Simulation summary

With MACE-MPA-0 (machine-learned potential), we obtain for RbHSe (P-1, triclinic) a unit-cell volume (Z = 2) of 176.4 Å³.

Calculations on NaMg4LaBi4 (P2/m) with GGA-PBEsol yield a unit cell volume (10 atoms) of 300.7 Å³ and a volume per atom of 30.07 Å³.

Calculations on Ta₃In (P6₃/mmc, hexagonal) with HSE yield a unit cell volume (8 atoms) of 150.7 Å³ and a volume per atom of 18.84 Å³.

With r²SCAN, we obtain for MnGaB (Cmcm, orthorhombic) a volume of the conventional unit cell of 131.3 Å³ and a number of atoms in the cell of 12.

With rMS-RPBEl, we obtain for BaRa₂In₃Si₃H₃ (R3, rhombohedral) a volume of the conventional unit cell (hexagonal axes) of 889.7 Å³ and a number of atoms in the cell of 36.

With N12, we obtain for Al₃As₂Sb (Imm2, orthorhombic) a unit cell volume (Z = 2) of 290.9 Å³.

With revPBE, we obtain for W₂CSi (P-6m2, hexagonal) a volume of the conventional unit cell of 51.37 Å³ and a number of atoms in the cell of 4.

Calculations on HfTiN₂ (P6₃/mmc, hexagonal) with r²SCAN yield a volume of the conventional unit cell of 85.44 Å³, a number of atoms in the cell of 8 and a volume per atom of 10.68 Å³.

With GGA-PBE, we obtain for YMgBiSb (P4/nmm) a unit cell volume (Z = 2) of 217.3 Å³.

With rev-vdW-DF2, we obtain for Sn₇GeO₈ (Cm, monoclinic) a unit cell volume (32 atoms) of 562.4 Å³.

Calculations on Ga₂Al₄P₅As (P3m1, trigonal) with DFT-LDA yield a unit cell volume (Z = 1) of 244.5 Å³ and a volume per atom of 20.37 Å³.

Calculations on Cd₃BeS₄ (I-42m, tetragonal) with r²SCAN yield a unit-cell volume (Z = 2) of 352.5 Å³.

Calculations on ZnSnO₂ (P-6m2, hexagonal) with rev-vdW-DF2 yield a cell volume V (8 atoms) of 139.3 Å³.

Calculations on Ni₆GaP₂ (P-62m, hexagonal) with r²SCAN yield a conventional cell volume (9 atoms) of 100.9 Å³ and a volume per atom of 11.21 Å³.

With r²SCAN+rVV10, we obtain for RhSb₃S₈ (R-3m, rhombohedral) a cell volume (hexagonal axes) of 790.6 Å³ and a number of formula units Z of 3.

Calculations on MoB₄ (P6₃/mmc, hexagonal) with TM yield a unit cell volume of 81.26 Å³ and a number of atoms in the cell of 10.